Calculated properties

Compound & Symmetry & System & Functional & Remark & Result & observed \\
\hline
In$_{3}$NPAs & P3m1 & - & DFT-PBEsol & - & frequency of the lowest Γ-point optical mode (negative values denote imaginary frequencies) 39.29 cm^-1 & - \\
non-crystalline 63.9Ta$_{2}$O$_{5}$–27.9HfO$_{2}$–8.2SiO$_{2}$ (mol%) & - & - & r2SCAN+rVV10 & a learned potential made the glass & harmonic vibrational heat capacity per unit mass at 100 K 0.125 J g⁻¹ K⁻¹; harmonic vibrational heat capacity per unit mass at 150 K 0.184 J g⁻¹ K⁻¹; harmonic vibrational heat capacity per unit mass at 200 K 0.231 J g⁻¹ K⁻¹; harmonic vibrational heat capacity per unit mass at 250 K 0.266 J g⁻¹ K⁻¹; harmonic vibrational heat capacity per unit mass at 300 K 0.293 J g⁻¹ K⁻¹; harmonic vibrational heat capacity per unit mass at 400 K 0.329 J g⁻¹ K⁻¹ & - \\
ZnCd3STe3 & P3m1 & - & DFT-r2SCAN & - & E$_{form}$ -0.54 eV per atom & - \\
Pt$_{3}$MnGe & P-1 & - & DFT-r2SCAN & - & shortest Pt–Ge bond length 2.50 angstrom; shortest Mn–Pt bond length 2.71 angstrom & - \\
RhLa$_{4}$Ge & C2/c & - & DFT-r2SCAN & - & R(450 nm) 51 %; R(550 nm) 56 %; R(633 nm) 55 %; R(650 nm) 55 % & - \\
WAl$_{2}$O$_{6}$ & P4$_{2}$/mnm & holes & r2SCAN+SOC & - & maximum PF/τ at 300 K 5.5 ×10¹⁰ W/(m K² s); maximum PF/τ at 600 K 15 ×10¹⁰ W/(m K² s); maximum PF/τ at 900 K 25 ×10¹⁰ W/(m K² s) & - \\
GaZnPtRh & F-43m & - & DFT-r2SCAN & - & DOS at E$_{F}$ with SOC 0.60 per eV per atom & - \\
Zn$_{4}$PdCa$_{2}$Ge$_{3}$ & P-4m2 & - & DFT-r2SCAN & - & 4d-projected electron count per Pd site in the occupied bands 9.5; Pd 4d-band center vs. E$_{F}$ (occupied states) -2.96 eV; 3d-projected electron count per Zn site in the occupied bands 10; Zn 3d-band center vs. E$_{F}$ (occupied states) -7.66 eV; 4s-projected electron count per Ge site in the occupied bands 1.7; Ge 4s-band center vs. E$_{F}$ (occupied states) -8.82 eV & - \\
Al$_{3}$Au$_{5}$Sr$_{2}$ & Ibam & - & DFT-r2SCAN & - & DOS at E$_{F}$ 0.39 per eV per atom & - \\
Cu$_{3}$Au(111)/TiN(110) (rock salt structure) & - & - & r2SCAN+rVV10 & - & W$_{sep}$ 2.65 J/m²; W$_{adh}$ (upper limit 2 × metal surface energy) 2.65 J/m²; contact angle (CA) 51.0 °; equilibrium interface separation d$_{eq}$ 2.14 angstrom & - \\
diantimony pentoxide & Cmmm & - & DFT-r2SCAN & - & effective mass of holes in the c direction 0.92 m0; hole effective mass along [100] 4.6 m0; m$_{h}$* along b 18 m0 & - \\
Pt$_{13}$Pd$_{2}$ & P-1 & - & DFT-r2SCAN & - & calculated bandgap 0.00 eV & - \\
MnHf$_{3}$ & Immm & - & DFT-r2SCAN & - & abs. cross section per particle volume (small sphere in water, 400–700 nm) 11 μm²/μm³; abs. cross section per particle volume (small sphere in water, 700–1350 nm) 4.9 μm²/μm³ & - \\
PtHf$_{4}$N$_{2}$ & Cmcm & - & DFT-r2SCAN & - & ε′(633 nm) 0.43; ε″(633 nm) 15 & - \\
K4HClBr2 & P2/m & +0.75% biaxial strain in the (001) plane & DFT-HSE06 & - & calculated bandgap 4.79 eV & - \\
B1 strontium selenide & - & r2SCAN+rVV10 optimized structure & G0W0@r2SCAN & - & calculated bandgap 4.01 eV & optical gap = 3.73 eV (NaCl type, 300 K, absorption edge) \\
CdTe(100)/MgF$_{2}$(100) stack, fit 2 & - & - & r2SCAN+rVV10 with HSE06 band edges & - & valence band step from MgF$_{2}$ to CdTe 5.94 eV; conduction band step from MgF$_{2}$ to CdTe -2.40 eV & - \\
Pt$_{5}$Pd$_{5}$Mg$_{2}$ & C2/m & - & DFT-r2SCAN & - & imaginary part of the dielectric constant due to interband transitions at 0.5 eV 135; imaginary part of the dielectric constant due to interband transitions at 0.75 eV 76; imaginary part of the dielectric constant due to interband transitions at 1 eV 51; imaginary part of the dielectric constant due to interband transitions at 1.25 eV 39; imaginary part of the dielectric constant due to interband transitions at 1.5 eV 29; imaginary part of the dielectric constant due to interband transitions at 2 eV 20 & - \\
RhPtO$_{4}$ & I4$_{1}$md & - & DFT-r2SCAN & - & Pt 5d projected DOS at the Fermi level (states/eV per Pt atom) 0.34; Rh 4d projected DOS at the Fermi level (states/eV per Rh atom) 0.68; O 2p projected DOS at the Fermi level (states/eV per O atom) 0.28 & - \\
Cu$_{5}$Gd & P6/mmm & - & DFT-r2SCAN & - & E$_{form}$ -0.17 eV per atom & - \\
L21 AlCu$_{2}$Ti & - & uniaxial strain ∥ [110]: -3% & PET-OMat-S (machine-learned potential) & - & frequency of the lowest Γ-point optical mode (negative values denote imaginary frequencies) 138.4 cm^-1 & - \\
Tc$_{9}$Mo$_{2}$Ta$_{9}$ & Pmmm & - & DFT-r2SCAN & - & D$_{calc}$ 14.09 g/cm³; ΔE vs. competing phases 19 meV/atom; E$_{coh}$ 7.46 eV per atom; density of states at the Fermi energy 0.24 per eV per atom & - \\
Y$_{4}$N$_{3}$ & Pm-3m & - & DFT-r2SCAN & - & volume 16.8 Å³ per atom & - \\
Ti$_{4}$CoS$_{8}$ & C2/m & - & DFT-r2SCAN & - & elastic tensor component C$_{44}$ 64.3 GPa; elastic tensor component C$_{55}$ 36.3 GPa; elastic tensor component C$_{66}$ 38.0 GPa; elastic tensor component C$_{15}$ 0.4 GPa; elastic tensor component C$_{25}$ -7.8 GPa; elastic tensor component C$_{35}$ 8.1 GPa & - \\